With r²SCAN, we obtain for KLiN2H4S2O6 in P21 an elastic constant C44 of 16.0 GPa, an elastic constant C55 of 14.2 GPa, an elastic constant C66 of 14.7 GPa, an elastic constant C15 of 1.7 GPa, an elastic constant C25 of 1.0 GPa and an elastic constant C35 of 0.0 GPa.

With r²SCAN, we obtain for ZnZrSi in Pnma, #62 an elastic constant C11 of 256 GPa, an elastic constant C12 of 84.4 GPa, an elastic constant C13 of 72.6 GPa, an elastic constant C22 of 247 GPa, an elastic constant C23 of 91.2 GPa and an elastic constant C33 of 200 GPa.

Calculations on SnCaSb in P4/nmm, #129 with r2SCAN+rVV10 yield an elastic constant C11 of 68.0 GPa, an elastic constant C12 of 47.1 GPa, an elastic constant C13 of 7.7 GPa, an elastic constant C33 of 84.9 GPa, an elastic constant C44 of 13.2 GPa and an elastic constant C66 of 45.6 GPa.

With r2SCAN+rVV10, we obtain for KPt2Te3 in R-3m an elastic constant C11 of 80.4 GPa, an elastic constant C12 of 28.8 GPa, an elastic constant C13 of 17.9 GPa, an elastic constant C33 of 29.2 GPa, an elastic constant C44 of 10.2 GPa and an elastic constant C14 of -1.3 GPa.